{"formula": "Ti3Ag2Ge3", "sg": "P1", "xc": "r2SCAN meta-GGA", "magnetic moment [μB/formula unit]": 0.00}
{"formula": "PbCaFeBiO6", "sg": "F-43m", "xc": "vdW-DF-cx", "remark": "another spin order may be lower", "magnetic moment [μB/formula unit]": 2.89}
{"formula": "Cr2MgSi2", "sg": "#139", "xc": "r2SCAN meta-GGA", "magnetic moment [μB/formula unit]": 0.00}
{"formula": "CsPbCl3", "sg": "P21/m", "xc": "r²SCAN+rVV10", "magnetic moment [μB/formula unit]": 0.00}
{"formula": "Ca4Ga3Ge", "sg": "Pmm2", "xc": "r2SCAN meta-GGA", "magnetic moment [μB/formula unit]": 0.00}
{"formula": "CrNi23Sn8", "sg": "#38", "xc": "r2SCAN meta-GGA", "magnetic moment [μB/formula unit]": 0.00}
{"formula": "Fe2MnGeN", "sg": "I4/mcm", "xc": "r2SCAN meta-GGA", "remark": "not the ground state", "magnetic moment [μB/formula unit]": 8.28}
{"formula": "CaLiO4V", "sg": "#74", "xc": "r2SCAN meta-GGA", "magnetic moment [μB/formula unit]": 0.00}
{"formula": "Zn3VO5", "sg": "Pmn21", "xc": "r²SCAN+U+rVV10", "remark": "the magnetic order is undecided", "magnetic moment [μB/formula unit]": 0.00}
{"formula": "Br6K2Os", "sg": "#139", "xc": "r²SCAN+rVV10", "magnetic moment [μB/formula unit]": 0.00}
{"formula": "Ba6Mo3O14", "sg": "#143", "xc": "OFR2", "remark": "other calculations of this phase find no net moment", "magnetic moment [μB/formula unit]": 2.00}
{"formula": "LaPt2Si2Sr", "sg": "#187", "xc": "r2SCAN meta-GGA", "magnetic moment [μB/formula unit]": 0.00}
{"formula": "CdGa2P4Sn", "sg": "#121", "xc": "HSEsol", "magnetic moment [μB/formula unit]": 0.00}
{"formula": "Co2PtW", "sg": "#119", "xc": "r²SCAN+rVV10", "magnetic moment [μB/formula unit]": 2.58}
{"formula": "Co2Fe5Ni", "sg": "#131", "xc": "SOGGA11", "remark": "another spin order may be lower", "magnetic moment [μB/formula unit]": 16.80}
{"formula": "Fe3NiTi4", "sg": "#47", "xc": "r2SCAN meta-GGA", "magnetic moment [μB/formula unit]": 1.45}